1. monoclinic trilithium tantalate (Li₃TaO₄) in No. 12: r²SCAN elastic tensor component C44 86.0 GPa, elastic tensor component C55 68.8 GPa, elastic tensor component C66 18.5 GPa, elastic tensor component C15 27.1 GPa, elastic tensor component C25 23.5 GPa, elastic tensor component C35 6.6 GPa
2. tetragonal Ba₄TiSb₄ in No. 137, titanium self-interstitial: r²SCAN+rVV10 with HSE06 band edges ZPL (h⁺ capture at q = +1) 0.75 eV, structural relaxation energy after a defect of charge +1 captures a hole 0.08 eV, PL band maximum ħω_max for radiative capture of a VBM hole in charge state +1 0.68 eV, emission bandwidth at 300 K for hole capture by a center of charge +1 0.15 eV
3. triclinic C₂₂H₂₆N₄O₄ in No. 2: r²SCAN+rVV10 shifted to the HSE06 gap RI at 589 nm (vibration direction 41° from b) 1.62, index of refraction at 589 nm along a principal axis tilted 25° from a 1.71, principal refractive index at 589 nm (axis inclined 41° to c) 1.81
4. tetragonal Ga₄SnSb₂Se in No. 121: r²SCAN crystallographic density Dx 5.36 g/cm3, signed distance to the hull of all other phases (positive above) 44 meV atom⁻¹, cohesion energy 3.03 eV/atom
5. TaVGaC in P-6m2: r²SCAN ΔHf -0.6 eV/atom
6. LaSnS in P4/nmm: r²SCAN+rVV10 (remark: metallic, and in good metals electrons carry most of the heat) K/G 1.76, longitudinal wave velocity 4.53 km s⁻¹, transverse wave speed cT 2.58 km s⁻¹, mean acoustic wave velocity 2.87 km s⁻¹, Debye temperature 286 K, lower limit of lattice thermal conductivity 0.61 W/(m·K)
7. monoclinic germanium antimonide (GeSb) in No. 12: r²SCAN+rVV10 per-axis rms displacement of Ge atoms from equilibrium at 0 K 0.044 Å, per-axis rms displacement of Sb atoms from equilibrium at 0 K 0.041 Å
8. orthorhombic V₅Pd in No. 65, at 1.5 GPa: GGA-PBEsol average volume per atom 13 Å^3/atom
9. orthorhombic YbIrSb in No. 62: r²SCAN Fermi-level DOS projected onto Yb 5d orbitals (per eV per Yb atom) 0.37, Fermi-level DOS projected onto Yb 4f orbitals (per eV per Yb atom) 3.06, Fermi-level DOS projected onto Ir 5d orbitals (per eV per Ir atom) 0.52, Fermi-level DOS projected onto Sb 5s orbitals (per eV per Sb atom) 0.032, Fermi-level DOS projected onto Sb 5p orbitals (per eV per Sb atom) 0.33
10. monoclinic Hf₄NS₅ in No. 12: r²SCAN spectral reflectance R(λ) at 450 nm 38 %, spectral reflectance R(λ) at 550 nm 47 %, spectral reflectance R(λ) at 633 nm 47 %, spectral reflectance R(λ) at 650 nm 46 %
11. amorphous La0.6Hf0.4O1.7 on GaN: r²SCAN with hybrid band edges (remark: a learned potential made the glass) hole tunneling barrier 0.741 eV
12. tetragonal Ag₅ZnSn in No. 123: r²SCAN avg. Bader vol. (Ag) 19.2 Å^3, avg. Bader vol. (Zn) 13.4 Å^3, avg. Bader vol. (Sn) 20.8 Å^3
13. monoclinic Ca₃Pd₂Sn₄ in No. 12: r²SCAN mean net atomic charge of Ca from Bader analysis 1.40 e, mean net atomic charge of Pd from Bader analysis -1.00 e, mean net atomic charge of Sn from Bader analysis -0.54 e
14. Hf₀.₅₈La₀.₃₄Sr₀.₀₈O₁.₇₅ glass: r²SCAN+rVV10 (remark: a learned potential made the glass; this method failed its lab check; its conductivities tend to be low) kAF (T = 100 K) 0.401 W/(m·K), kAF (T = 150 K) 0.534 W/(m·K), kAF (T = 200 K) 0.629 W/(m·K), kAF (T = 250 K) 0.694 W/(m·K), kAF (T = 400 K) 0.795 W/(m·K), kAF (T = 500 K) 0.824 W/(m·K)
15. 4H-carborundum, nitrogen-fluorine pair (N_{C}–F_{C}): r²SCAN ε(+2/0) − Ev 1.79 eV, ε(0/−1) − Ev 2.53 eV
16. GdCu2ScO2Se2 in P4mm: r²SCAN electric field gradient (EFG) Vzz at oxygen nuclei -2.04 ×10²¹ V/m², electric field gradient asymmetry η at the oxygen nucleus 0.44, unsigned quadrupole coupling constant (QCC) of O 1.26 MHz, position of the highest-frequency peak in the oxygen NQR spectrum 0.366 MHz